Within DFT (PBEsol), cubic CaGa₃ (space group Pm3̄m, No. 221) (wavelength: 633, thickness: 10) is found to have a lowest plasma energy Ep over electric-field directions of 7.49 eV, a reflectance (633 nm) of 83 %, a −ε1/ε2 at 633 nm of 1.55, a CIELAB L* of 93, an a* (CIE 1976 L*a*b*) of 0.00 and a CIELAB yellow-blue coordinate b* of 1.
cubic BaCe₂O₄ (space group Fd3̄m, No. 227) was studied in r2SCAN meta-GGA, where its bulk modulus K equals 95 GPa.
rhombohedral SnF₃ (space group R3̄, No. 148) was studied in r2SCAN+rVV10, where its calculated minimum direct band gap equals 3.82 eV.
Within r2SCAN+rVV10, monoclinic antimony trisulfide (Sb₂S₃) (space group Cm, No. 8) is found to have a ρ of 3.99 g/cm³, an E_hull (compound itself excluded from the hull) of 75 meV/atom and an atomisation energy per atom of 3.21 eV/atom. In the lab, Sb2S3 (Pnma) shows a density of 4.562 g/cm³ and a cohesive energy of 3.12 eV per atom (heats of formation).
Within r2SCAN meta-GGA, K2AgSb (space group Cmcm) is found to have an ε_inf of 6.57.
Within vdW-DF-cx, Nb2MoTe2 (space group I4/mmm) is found to have a ρ of 8.28 g/cm³ and a density of states at the Fermi level of 0.38 per eV per atom.
Within DFT-LDA, orthorhombic Mg₃PAs (space group Pmm2, No. 25) (remark: doubtful) is found to have a directionally averaged hole effective mass (harmonic mean) of 0.319 m0.
Within r2SCAN meta-GGA, orthorhombic In₄S₃ (space group Pnnm, No. 58) is found to have a calculated minimum direct band gap of 0.87 eV.